Calculations on orthorhombic ordered In<sub>0.25</sub>Ga<sub>0.75</sub>As<sub>0.25</sub>Sb<sub>0.75</sub> (Amm2, No. 38) with r2SCAN yield a volume of the unit cell (16 atoms) of 460.1 Å³ and a volume per atom of 28.76 Å³.

With PBEsol, we obtain for rhombohedral Na<sub>4</sub>AgI<sub>5</sub> (R-3m, No. 166) a unit cell volume (hexagonal axes) of 943.1 Å³ and a number of atoms in the cell of 30.

Calculations on tetragonal BaPtZn<sub>2</sub>Ge (I4mm, No. 107) with PBEsol yield a unit cell volume of 205.6 Å³ and a number of atoms in the cell of 10.

Calculations on orthorhombic YInIr<sub>2</sub>O<sub>7</sub> (Imma, No. 74) with PBEsol yield a cell volume V (44 atoms) of 507.6 Å³.

With PET-OMAD-S+D3(BJ) (machine-learned potential), we obtain for wurtzite InSb (P6<sub>3</sub>mc, No. 186) a unit cell volume (4 atoms) of 133.4 Å³.

With r2SCAN, we obtain for monoclinic Ag<sub>2</sub>InGe (P2<sub>1</sub>/m, No. 11) a cell volume of 1621 Å³ and a number of atoms in the cell of 80.

With PBEsol, we obtain for Ru3Pd3Al5Ga (Cmm2) a unit-cell volume (Z = 2) of 327.3 Å³.

With PBEsol, we obtain for B1 KBr a unit cell volume (Z = 4) of 278.2 Å³ and a volume per atom of 34.77 Å³.

With r2SCAN, we obtain for monoclinic CaThSi<sub>2</sub>O<sub>7</sub> (C2, No. 5) a unit cell volume of 304.0 Å³ and a number of formula units Z of 2.

Calculations on tetragonal ThAl<sub>4</sub>C<sub>4</sub> (I4/m, No. 87) with r2SCAN yield a unit cell volume of 225.4 Å³ and a number of formula units Z of 2.

With PBEsol, we obtain for tetragonal Th<sub>2</sub>FeSnN<sub>2</sub>As<sub>2</sub> (P-4m2, No. 115) a unit cell volume (8 atoms) of 148.7 Å³.

With rVV10, we obtain for monoclinic SnZnS<sub>2</sub> (Pm, No. 6) a unit-cell volume of 103.8 Å³ and a number of atoms in the cell of 4.